Calculated properties

## Ca7Mg6Si14 (space group P6/mmm)
r2SCAN meta-GGA results
colour CIELAB (L*): 72
colour CIELAB (a*): 1
colour CIELAB (b*): -7
colour CIELAB (C*): 7

## MnPd4Ag3 (space group I4/mmm)
r2SCAN meta-GGA results
colour CIELAB (L*): 80
colour CIELAB (a*): 0.00
colour CIELAB (b*): 3
colour CIELAB (C*): 3

## YbCmO4 (space group R-3m)
r2SCAN meta-GGA results
colour CIELAB (L*): 56
colour CIELAB (a*): -11
colour CIELAB (b*): 12
colour CIELAB (C*): 16

## La2Pt3 (space group Immm)
r2SCAN meta-GGA results
colour CIELAB (L*): 73
colour CIELAB (a*): 2
colour CIELAB (b*): 0.00
colour CIELAB (C*): 2

## Sc4AgAl3 (space group Pmmm)
r2SCAN meta-GGA results
colour CIELAB (L*): 79
colour CIELAB (a*): 0.00
colour CIELAB (b*): 3
colour CIELAB (C*): 3

## Sc2NSe (space group R-3m)
r2SCAN meta-GGA results
colour CIELAB (L*): 66
colour CIELAB (a*): -8
colour CIELAB (b*): 11
colour CIELAB (C*): 14

## BaRhP (space group Cmce)
r2SCAN meta-GGA results
colour CIELAB (L*): 68
colour CIELAB (a*): 4
colour CIELAB (b*): 3
colour CIELAB (C*): 5

## Sr2Ca5Sn3N2 (space group Cmmm)
r2SCAN meta-GGA results
colour CIELAB (L*): 69
colour CIELAB (a*): -4
colour CIELAB (b*): 2
colour CIELAB (C*): 5

## La4IrPd2 (space group C2/m)
r2SCAN meta-GGA results
colour CIELAB (L*): 75
colour CIELAB (a*): 1
colour CIELAB (b*): 6
colour CIELAB (C*): 6

## SrIn2Al2 (space group I4/mmm)
r2SCAN meta-GGA results
colour CIELAB (L*): 82
colour CIELAB (a*): -1
colour CIELAB (b*): -2
colour CIELAB (C*): 2

## Co7Ni9 (space group Pm-3m)
r2SCAN meta-GGA results
colour CIELAB (L*): 82
colour CIELAB (a*): -2
colour CIELAB (b*): -1
colour CIELAB (C*): 2

## FeAl2 (space group Cmcm)
r2SCAN meta-GGA results
colour CIELAB (L*): 75
colour CIELAB (a*): 0.00
colour CIELAB (b*): -1
colour CIELAB (C*): 1

## NbW2Ir3 (space group P4/mmm)
r2SCAN meta-GGA results
colour CIELAB (L*): 81
colour CIELAB (a*): -2
colour CIELAB (b*): 0.00
colour CIELAB (C*): 2

## Y5P4Se (space group C2/m)
r2SCAN meta-GGA results
colour CIELAB (L*): 64
colour CIELAB (a*): -1
colour CIELAB (b*): -2
colour CIELAB (C*): 2

## Ta2MoGa (space group P4/mmm)
r2SCAN meta-GGA results
colour CIELAB (L*): 78
colour CIELAB (a*): 2
colour CIELAB (b*): -1
colour CIELAB (C*): 2

## Zr6RhAs2 (space group P-62m)
r2SCAN meta-GGA results
colour CIELAB (L*): 79
colour CIELAB (a*): -2
colour CIELAB (b*): 4
colour CIELAB (C*): 5

## HfZrMnRu (space group P4mm)
r2SCAN meta-GGA results
colour CIELAB (L*): 75
colour CIELAB (a*): 1
colour CIELAB (b*): 1
colour CIELAB (C*): 1

## MnNiAl2 (space group P4/mmm)
r2SCAN meta-GGA results
colour CIELAB (L*): 72
colour CIELAB (a*): -2
colour CIELAB (b*): -5
colour CIELAB (C*): 5

## Pd4Cu4Au (space group I4/mmm)
r2SCAN meta-GGA results
colour CIELAB (L*): 83
colour CIELAB (a*): 1
colour CIELAB (b*): 7
colour CIELAB (C*): 7

## TmNiGa (space group Pnma)
r2SCAN meta-GGA results
colour CIELAB (L*): 79
colour CIELAB (a*): 1
colour CIELAB (b*): 8
colour CIELAB (C*): 8

## CaSn3S4 (space group Cmmm)
r2SCAN meta-GGA results
colour CIELAB (L*): 70
colour CIELAB (a*): 0.00
colour CIELAB (b*): -2
colour CIELAB (C*): 2

## YScPd4Al2 (space group P-6m2)
r2SCAN meta-GGA results
colour CIELAB (L*): 70
colour CIELAB (a*): 19
colour CIELAB (b*): -2
colour CIELAB (C*): 19

## Ta2WMn (space group Fm-3m)
r2SCAN meta-GGA results
colour CIELAB (L*): 78
colour CIELAB (a*): -1
colour CIELAB (b*): -4
colour CIELAB (C*): 4

## Sr2MgAl2 (space group Immm)
r2SCAN meta-GGA results
colour CIELAB (L*): 82
colour CIELAB (a*): 0.00
colour CIELAB (b*): 7
colour CIELAB (C*): 7

## La2Pd3AuSn2 (space group P3m1)
r2SCAN meta-GGA results
colour CIELAB (L*): 68
colour CIELAB (a*): -2
colour CIELAB (b*): 1
colour CIELAB (C*): 2

## Ca2NiPdZn (space group Imm2)
r2SCAN meta-GGA results
colour CIELAB (L*): 78
colour CIELAB (a*): 1
colour CIELAB (b*): 2
colour CIELAB (C*): 2

## Mn2NbGa (space group P4/mmm)
r2SCAN meta-GGA results
colour CIELAB (L*): 75
colour CIELAB (a*): 3
colour CIELAB (b*): -2
colour CIELAB (C*): 4

## MgAgSb (space group F-43m)
r²SCAN+rVV10 results
colour CIELAB (L*): 72
colour CIELAB (a*): 1
colour CIELAB (b*): -8
colour CIELAB (C*): 8

## HfPt2Cu (space group I4/mmm)
r2SCAN meta-GGA results
colour CIELAB (L*): 76
colour CIELAB (a*): 1
colour CIELAB (b*): -5
colour CIELAB (C*): 5

## LiCeCu2P2 (space group P-3m1)
r2SCAN meta-GGA results
colour CIELAB (L*): 73
colour CIELAB (a*): 0.00
colour CIELAB (b*): 6
colour CIELAB (C*): 6

## La3BC3 (space group Cmcm)
r2SCAN meta-GGA results
colour CIELAB (L*): 67
colour CIELAB (a*): -1
colour CIELAB (b*): -3
colour CIELAB (C*): 3

## SrAuGa3 (space group Cmcm)
r2SCAN meta-GGA results
colour CIELAB (L*): 80
colour CIELAB (a*): 2
colour CIELAB (b*): 3
colour CIELAB (C*): 4